First-principles data

Crystal  Symmetry  Functional  Result
hexagonal Sm5Si3C  P6_3/mcm, #193  r2SCAN  D(EF) 0.85 per eV per atom; unrenormalised electronic heat capacity coefficient 18.09 mJ/(mol K²); crystallographic density Dx 6.53 g/cm³
orthorhombic In5P2As2Sb  Imm2, #44  PBEsol  lowest zone-centre optic mode frequency (negative when imaginary) 33.03 cm-1; directionally averaged linear coefficient of thermal expansion (CTE) at 300 K 3.878 ppm/°C; Grüneisen parameter at 300 K 0.474; constant-pressure heat capacity at 300 K 235.0 J/(mol K); absolute entropy at 298.15 K 384.0 J/(mol K)